Formula, Symmetry, Case, Theory, Remark, Result, experimental value
Ni₂RuCdC, P4/mmm, -, PBEsol, -, calculated bandgap 0.00 eV, -
Ru₂MgBa₃O₉, P3̄m1, -, r²SCAN, -, G-modulus 87.1 GPa; Young's modulus 218 GPa; ν 0.25; theoretical density 6.63 g cm⁻³; bulk modulus under hydrostatic loading 144 GPa; universal anisotropy index A^U 0.11, -
AlInS₃, Cmc2₁, -, r2SCAN and r2SCAN+rVV10, signs depend on the cell's orientation, optical-phonon contribution to the Pockels tensor element r23 -1.99 pm/V; optical-phonon contribution to the Pockels tensor element r13 -0.50 pm/V; optical-phonon contribution to the Pockels tensor element r42 0.00 pm/V; optical-phonon contribution to the Pockels tensor element r33 -0.30 pm/V; optical-phonon contribution to the Pockels tensor element r51 0.74 pm/V, -
GaZnPtSr, R3m, -, r²SCAN, -, magnitude of the Zn quadrupole coupling constant 25.2 MHz; highest-frequency Zn NQR line 7.56 MHz; principal component of the electric field gradient at the gallium site 14.0 ×10²¹ V/m²; quadrupole asymmetry parameter for gallium 0.00; magnitude of the Ga quadrupole coupling constant 57.9 MHz; highest-frequency Ga NQR line 29.0 MHz, -
C₈H₅FeNO₂, P2₁2₁2₁, -, r2SCAN+rVV10, -, hole effective mass along a 46 m₀, -
C₁₀H₆O₄, P2₁/c, -, r2SCAN + spin-orbit coupling, -, SOC-induced valence-band spin splitting 0.00 meV; valence-band spin-splitting coefficient α 0.00 eV Å; conduction-band spin splitting 0.00 meV; conduction-band spin-splitting coefficient α 0.00 eV Å, -
chalcopyrite zinc silicon nitride, -, "(001) biaxial strain, ε = +1.2%", BEEF-vdW, -, atomic volume 10.7 A^3/atom, -
half-Heusler BiPdSc, -, -, r²SCAN, -, theoretical density 8.84 g cm⁻³; formation energy ΔE_cp relative to the most competing phases -143 meV/atom; E_coh per atom 4.38 eV per atom, -
AgPdZr, I4mm, -, r²SCAN, "metallic, and in good metals electrons carry most of the heat", PBEsol Wiedemann-Franz electronic thermal conductivity κ_el at 300 K 41 W/(m K); K/μ 2.76; longitudinal elastic wave velocity (v_l) 4.74 km s⁻¹; v_t 2.35 km s⁻¹; Debye velocity 2.63 km s⁻¹; θ_D 299 K; minimum lattice thermal conductivity κ_min 0.77 W/(m K), -
Zn3Fe8GaO16, Pm, -, r2SCAN+U, "may be too low, without LO-TO splitting", max. phonon frequency 681 cm^-1, -
Ga₄Ni₃Ca₂, Fmmm, -, r²SCAN, -, nickel 3d occupation number per atom 8.9; E_F-referenced center of mass of the occupied Ni 3d partial DOS -1.92 eV; gallium 4s occupation number per atom 1.4; E_F-referenced center of mass of the occupied Ga 4s partial DOS -6.26 eV; gallium 4p occupation number per atom 2.4; E_F-referenced center of mass of the occupied Ga 4p partial DOS -2.99 eV, -
LiRbO, Pnma, -, r2SCAN shifted to the HSE06 gap, -, "energy at which direct absorption first reaches 1 per micrometre 3.94 eV; calculated excess of the optical onset over the energy gap 0.09 eV; energy at which direct absorption first reaches 10 per micrometre 5.08 eV; linear absorption coefficient (direct transitions, 589 nm) 0.00 per μm; ideal PCE at 0.5 μm absorber thickness (direct transitions only) 0.1 %", -
sodium pyrosulfate (Na₂S₂O₇), P1̄, -, r²SCAN, -, bulk modulus K 32 GPa, -
Zr₃Mg₅, Cmmm, -, r²SCAN, -, DOS at E_F 0.66 per eV per atom, -
Mg₂SrN₂, P3̄m1, "Sr_Mg center, Δμ at the growth limit of lowest defect ΔH_f", r2SCAN with HSE06 band edges, -, formation energy in the +1 charge state with the Fermi level at the valence band maximum 1.16 eV; formation energy in the 0 charge state with the Fermi level at the valence band maximum 1.59 eV, -
AuRuOsSc₃, I4/mmm, -, r2SCAN+SOC, -, D(E) averaged from about 0.4 eV below to about 0.4 eV above E_F 0.399 states/eV per atom; formation energy referenced to the P4/mmm phases of Sc₃Ru₂Au and Sc₃Os₂Au -2.274 meV/atom, -
Au₂SrSi₂, I4/mmm, -, r²SCAN, -, max. phonon frequency 387 cm^-1; centroid of the phonon DOS 153 cm^-1; Debye temperature from the mean phonon frequency 293 K; width of the widest forbidden frequency range between phonon bands 93 cm^-1; zero-point energy 28.4 meV/atom; specific isochoric heat capacity c_v at T = 298 K 0.218 J/(g K), -
potassium lanthanum sulfide (KLaS₂), R3̄m, "+3% [11̄00] uniaxial strain, lateral dimensions fixed", PET-OMat-S (machine-learned potential), without LO-TO splitting, highest Γ-point phonon frequency 227 cm^-1, -
SrPd2Ga5, Immm, -, r²SCAN, -, intrinsic resistivity at 300 K 24.0 μΩ·cm, -
monoclinic zirconia, -, (Al_Zr + N_O) complex, r²SCAN, -, (3+/2+) level relative to the valence band maximum 0.93 eV, -
β-BBO (BBO), -, -, r²SCAN, -, n (E ⊥ c) 1.679; n_c 1.561, "refractive index = 1.67 (β, single crystal, in the basal plane, typical value), refractive index = 1.5549 (β, single crystal, at 532 nm, along c)"
PbFeO₄B, Pnma, -, r2SCAN+U, -, critical temperature for antiferromagnetic order 106 K; molecular-field ordering temperature 156 K; θ_CW -163 K; magnon bandwidth W 16 meV; maximum magnon propagation speed 7.3 km s⁻¹; magnon velocity (minimum) 5.5 km s⁻¹, -
SnCdRbBr₆, P3̄1c, -, r2SCAN+rVV10, -, nearest-neighbour bond length d(Cd–Br) 2.78 Å; nearest-neighbour bond length d(Sn–Br) 2.78 Å; nearest-neighbour bond length d(Rb–Br) 3.36 Å, -
zincite (zinc oxide), -, (N_O + Na_Zn) complex, HSE06, N_O–Na_Zn(+4) may not be converged, metastable (4+/3+) level relative to the valence band maximum 0.72 eV; metastable (4+/3+) level's depth below the conduction band minimum 1.81 eV, -
Ba2ZnBiSb, Cmc21, holes, HSE06 + spin-orbit coupling, -, maximum power factor divided by relaxation time at 300 K with a Seebeck coefficient magnitude of at least 100 μV/K 2.6 ×10¹⁰ W/(m K² s), -
Co₄SrBaO₈, P3̄1m, -, LDA, not the ground state, D(E) averaged from about 0.4 eV below to about 0.4 eV above E_F 0.936 states/eV per atom; spin polarisation of the electronic states near the Fermi level -7.66 %; highest spin moment of any atom 1.395 Bohr magnetons, -
ZnHgSe₂, Cm, uniaxially strained by -1.5% along [112̄0], Stillinger-Weber (force field), -, atomic volume 25.1 A^3/atom, -
GeSi₂Se₆, C2/c, at 300 kelvin, r2SCAN+rVV10, -, cubic-to-harmonic force ratio in percent at classical thermal displacements 17; percentage contribution of four-phonon processes to the scattering of heat-carrying phonons 13; tunnelling contribution as a percentage of thermal conductivity 8, -
CdPbTe₂, P3m1, -, LDA, -, formation energy per atom -0.19 eV per atom, -
Al₂PdRu, P4/mmm, -, r²SCAN, -, (ρλ)_max (worst transport axis) 18.8 ×10⁻¹⁶ Ω m², -
"glassy Se-In-Sb (15 at.% In and 5 at.% Sb, balance Se)", -, -, r2SCAN+rVV10, a learned potential made the glass; this method failed its lab check; its conductivities tend to be low, AF thermal conductivity at 600 K 0.156 W/(m K), -
Rh₂GaFe₂LiO₈, P2₁2₁2₁, -, r2SCAN+U, -, "phonon mean free path at 50% cumulative lattice thermal conductivity at 300 K (BTE, r2SCAN+U) 201.9 nm; four-phonon contribution to the total scattering rate of heat-carrying phonons at 300 K (BTE, r2SCAN+U) 2.9 %; fraction of bulk lattice thermal conductivity retained at a grain size of 50 nm (300 K, r2SCAN+U) 25 %", -